PET-OMat-S (machine-learned potential) predicts that YZn3Cu2 in Cmmm has a bulk modulus of 88 GPa.

r2SCAN meta-GGA gives La3Al4Si2 in C2/m a permittivity at 633 nm (ε1) of -1.6 and a permittivity at 633 nm (ε2) of 16.

r2SCAN+rVV10 shifted to the HSE06 gap gives Bi4Po2O9Br2 in P4mm an onset of direct absorption at 1 per μm of 3.60 eV, a theoretical onset above band gap of 0.85 eV, an onset of direct absorption at 10 per μm of 4.21 eV, a direct absorption at 589 nm of 0.00 per μm and an efficiency of an ideal solar cell 0.5 μm thick by direct absorption of 1.2 %.

r2SCAN meta-GGA gives Cu5SnAs in P4/mmm a states at Fermi level with spin-orbit coupling of 0.26 per eV per atom.

r2SCAN meta-GGA gives a substitutional W impurity at the Co site in delafossite PdCoO2 (14.3% W substitution) a lattice constant a of 2.852 Å, a lattice constant c of 18.14 Å, a mean distance from the doped site to its 6 nearest neighbours of 1.968 Å and a change in volume per atom of 4.074 %.

r2SCAN with HSE06 band edges predicts that interstitial Ca in larnite (dicalcium silicate) (in the growth environment that most promotes this defect) has a formation energy with Fermi level at valence band top (charge +2) of -4.01 eV and a formation energy with Fermi level at valence band top (charge 0) of 6.62 eV.

r2SCAN meta-GGA gives D0a TiCu3 (-2% uniaxial strain parallel to [010]) a lowest optical phonon at the zone centre (negative if imaginary) of 113.6 cm⁻¹.

r2SCAN meta-GGA predicts that MgZr2In3 in Cmmm has a states at the Fermi level per eV per atom of its element (Zr 4d) of 0.79, a states at the Fermi level per eV per atom of its element (In 5s) of 0.016 and a states at the Fermi level per eV per atom of its element (In 5p) of 0.19.

r2SCAN+rVV10 predicts that BaBiAs in P21/m has an interband ε2 (0.5 eV) of 33, an interband ε2 (0.75 eV) of 25, an interband ε2 (1 eV) of 26, an interband ε2 (1.25 eV) of 38, an interband ε2 (1.5 eV) of 17 and an interband ε2 (2 eV) of 6.5.

r2SCAN+U predicts that ZnCoF5 in P21/c has a distance to the next valence band of its spin of 0.00 eV.

r2SCAN+rVV10 with HSE06 band edges predicts that a substitutional O impurity at the S site in bismuthinite (bismuth sulfide) (4c position, (x, y, z) = (0.21, 0.25, 0.31)) (remark: further charges may be stable) has a transition level above valence band (+4/0) of 0.55 eV and a transition level below conduction band (+4/0) of 1.44 eV.

r2SCAN with HSE06 band edges predicts that a Co-site vacancy in Sr3Co(CN)3 in P63/m (remark: further charges may be stable) has a transition level above valence band (+3/+2) of 0.01 eV, a transition level below conduction band (+3/+2) of 1.68 eV, a transition level above valence band (+2/+1) of 0.08 eV and a transition level below conduction band (+2/+1) of 1.60 eV.